First-principles data

Compound, Space group, Method, Result
Ca2CuO3, Immm, DFT (PBEsol), conventional cell volume 147.3 Å³; number of atoms in the cell 12
ordered CuAl0.5Ga0.5S0.5Te1.5, "P1, triclinic", DFT (LDA), conventional cell volume (8 atoms) 191.9 Å³
In4ZnP4S, "R3m, rhombohedral", vdW-DF2, conventional cell volume (hexagonal axes) 818.8 Å³; number of formula units Z 3
Co3Si5, "P-4n2, tetragonal", DFT (r2SCAN), conventional cell volume (Z = 4) 377.0 Å³
Ti35Re, P-6m2, DFT (r2SCAN), conventional cell volume (36 atoms) 618.5 Å³
La2Ga2In2O, I4/mmm, DFT (r2SCAN), conventional cell volume 348.0 Å³; number of formula units Z 2; volume per atom 24.86 Å³
SrTi4P6O24, "R-3, rhombohedral", DFT (r2SCAN), "conventional cell volume (hexagonal axes, 105 atoms) 1361 Å³; volume per atom 12.96 Å³"
Ba3Ir, Pnma, DFT (r2SCAN), conventional cell volume 669.4 Å³; number of atoms in the cell 16
Cs2NaInF6, Fm-3m, r2SCAN+rVV10, conventional cell volume 684.4 Å³; number of formula units Z 4
TaHf4N4, "I4/m, tetragonal", DFT (PBEsol), conventional cell volume (Z = 2) 221.5 Å³
PtTaSe3Te, "Cm, monoclinic", HSE06+D3(BJ), conventional cell volume (12 atoms) 259.4 Å³
PdTiGe, "P-62m, hexagonal", r2SCAN-L, conventional cell volume 141.9 Å³; number of atoms in the cell 9
AgLuSrSSe2, "Cmcm, orthorhombic", DFT (PBEsol), conventional cell volume (24 atoms) 552.2 Å³
HgZn4SeTe4, Cm, hybrid DFT (HSE06), conventional cell volume 577.6 Å³; number of atoms in the cell 20
InTlSb2, "I-42d, tetragonal", r2SCAN+rVV10, conventional cell volume (Z = 4) 571.0 Å³
B2 FeCo, -, DFT (PBEsol), conventional cell volume 22.02 Å³; number of atoms in the cell 2
ZrHf2O6, "P42/mnm, tetragonal", DFT (PBE), conventional cell volume (Z = 2) 232.7 Å³; volume per atom 12.93 Å³
Nb2PbO6, "P-31m, trigonal", r2SCAN+rVV10, conventional cell volume (Z = 1) 128.3 Å³
Co10CrTi4Ge5, "R-3m, rhombohedral", DFT (r2SCAN), conventional cell volume (hexagonal axes) 724.8 Å³; number of atoms in the cell 60
K4BaI6, Cmcm, r2SCAN+rVV10, conventional cell volume 1920 Å³; number of formula units Z 4
BeP2O6, P6/mcc, r2SCAN+rVV10, conventional cell volume 964.4 Å³; number of atoms in the cell 54
Al2O7Te2, "P-3m1, trigonal", DFT (r2SCAN), conventional cell volume (11 atoms) 216.3 Å³
AmNp2O6, "P-3m1, trigonal", r2SCAN+U, conventional cell volume (Z = 1) 119.2 Å³
Ti2HfBa3O9, "Amm2, orthorhombic", SevenNet-l3i5 (machine-learned potential), conventional cell volume (30 atoms) 422.2 Å³; volume per atom 14.07 Å³